Computed values

Compound & Space group & Method & Result \\
\hline
LiBeP (lithium beryllium phosphide) & P4/nmm & r2SCAN meta-GGA & electron Fröhlich coupling constant α 0.64; Fröhlich polaron binding energy for electrons 34.5 meV; Fröhlich coupling constant for holes 0.79; large hole polaron binding energy 42.9 meV; average LO phonon energy 54 meV; high-frequency dielectric constant ε∞ used in the polaron model 7.49 \\
Y2Se2S & Cmcm & r2SCAN+rVV10 & electron Fröhlich coupling constant α 1.28; Fröhlich polaron binding energy for electrons 39.5 meV; Fröhlich coupling constant for holes 1.27; large hole polaron binding energy 39.8 meV; average LO phonon energy 30 meV; static relative permittivity εs entering the polaron model 17.5 \\
RbGeCl3 & P21/m & r2SCAN+rVV10 & electron Fröhlich coupling constant α 4.50; Fröhlich polaron binding energy for electrons 106.9 meV; Fröhlich coupling constant for holes 6.52; average LO phonon energy 23 meV; static relative permittivity εs entering the polaron model 5.6 \\
tetragonal scheelite BiVO4 & I41/a & r2SCAN meta-GGA & electron Fröhlich coupling constant α 3.03; Fröhlich polaron binding energy for electrons 157.7 meV \\
Sc3AlO6 (scandium aluminum oxide) & R-3 & r2SCAN meta-GGA & electron Fröhlich coupling constant α 3.86; Fröhlich polaron binding energy for electrons 365.6 meV; Fröhlich coupling constant for holes 3.63; large hole polaron binding energy 342.2 meV; high-frequency dielectric constant ε∞ used in the polaron model 4.01 \\
KGeIF2 & P21/m & r2SCAN+rVV10 & electron Fröhlich coupling constant α 4.68; Fröhlich polaron binding energy for electrons 127.3 meV; Fröhlich coupling constant for holes 6.85; average LO phonon energy 25 meV; static relative permittivity εs entering the polaron model 6.7 \\
LiCu2Br3 (lithium copper bromide) & Imm2 & r2SCAN meta-GGA & electron Fröhlich coupling constant α 1.04; Fröhlich polaron binding energy for electrons 27.8 meV; Fröhlich coupling constant for holes 2.47; large hole polaron binding energy 67.7 meV; average LO phonon energy 26 meV; high-frequency dielectric constant ε∞ used in the polaron model 3.97 \\
GaAcO3 (gallium actinium oxide) & R-3c & r2SCAN meta-GGA & electron Fröhlich coupling constant α 1.56; Fröhlich polaron binding energy for electrons 102.2 meV; Fröhlich coupling constant for holes 3.47; large hole polaron binding energy 234.3 meV; high-frequency dielectric constant ε∞ used in the polaron model 4.49; static relative permittivity εs entering the polaron model 29.7 \\
SnF4 (tin fluoride) & R3m & r2SCAN meta-GGA & electron Fröhlich coupling constant α 3.04; Fröhlich polaron binding energy for electrons 160.3 meV; Fröhlich coupling constant for holes 12.80; average LO phonon energy 51 meV; high-frequency dielectric constant ε∞ used in the polaron model 2.51; static relative permittivity εs entering the polaron model 8.3 \\